Within r²SCAN+rVV10, orthorhombic GeTeSe4 [Cmcm, #63] is found to have a volume of 26.8 Å³ per atom.

cubic ScMgRhGa [F-43m, #216] was studied in r2SCAN, where its shear modulus equals 39.9 GPa, its Young's modulus equals 106 GPa, its Poisson ratio equals 0.33, its density equals 6.00 g/cm³, its hydrostatic bulk modulus equals 105 GPa and its universal anisotropy index equals 1.9.

Within r²SCAN with HSE06 band edges, Ti5Sn3/3C-SiC(110) (remark: this method failed its lab check) is found to have an electron barrier of -0.27 eV and a hole barrier of 2.49 eV.

CdBrCl2 [P-1] was studied in r²SCAN+rVV10, where its electron mass within layers equals 0.98 m_e, its electron density of states mass equals 1.9 m_e, its effective density of conduction states at 300 K equals 6.8e+19 per cm³, its distance to the next conduction band equals 2.10 eV, its hole mass equals 3.2 m_e and its hole mass within layers equals 2.2 m_e.